Calculated properties

crystal & space group & system & functional & result \\
\hline
pyrochlore La2Hf2O7 & - & Zr substitutional on La (ZrLa) & r²SCAN with HSE06 band edges & transition level above valence band (+1/0) 4.86 eV; transition level below conduction band (+1/0) 1.13 eV; transition level above valence band (-2/-3) 5.36 eV; transition level below conduction band (-2/-3) 0.62 eV \\
orthorhombic Ga3Al2P4Sb & Imm2 & - & DFT-HSE06 & calculated smallest direct gap 1.578 eV \\
trigonal YbMg2Sb2 & P-3m1 & - & r²SCAN+rVV10 & interband ε2 (3 eV) 13; interband ε2 (5 eV) 12 \\
B18O21N4 & R32 & - & r²SCAN, quasi-harmonic to first order & mean linear thermal expansion at 300 K by r2SCAN -9.4 10⁻⁶/K; mean linear thermal expansion from 300 to 1000 K by r2SCAN -6.7 10⁻⁶/K; mean Grüneisen parameter at 300 K by r2SCAN -0.04; thermal pressure coefficient at 300 K by r2SCAN -0.02 MPa/K \\